crystal, symmetry, method, result
In2AlN3, "I-4m2, #119", DFT (PBE), elastic stiffness coefficient c13 117.5 GPa; elastic stiffness coefficient c33 192.8 GPa; elastic stiffness coefficient c44 93.69 GPa; ν (Hill average) 0.295; empirically estimated Vickers hardness 10.23 GPa; polycrystalline longitudinal sound velocity 6.296 km/s
FeNiGe, Cmcm, r2SCAN meta-GGA, crystallographic density D_x 8.55 g/cm^3; decomposition energy (negative if stable) 52 meV atom⁻¹; crystal binding energy relative to isolated atoms 4.53 eV/atom; D(E_F) 0.47 per eV per atom
Mg6AuSb2, "P63/mcm, #193", r2SCAN meta-GGA, hyperbolic bandwidth 0.00 eV; chroma C* 0.00; L* colour parameter 92; redness (a*) 0.00; colour coordinate b* 0.00; smallest eigenvalue of the plasma frequency tensor 5.87 eV
Ti2WRu3, "P4/mmm, #123", DFT (PBEsol), DOS within ~0.2 eV of E_F 0.638 states/eV per atom; shear modulus (VRH average) 114.0 GPa; Young's modulus E in the Hill approximation 299.0 GPa; elastic stiffness coefficient c11 450.3 GPa; elastic stiffness coefficient c12 146.9 GPa; elastic stiffness coefficient c13 199.4 GPa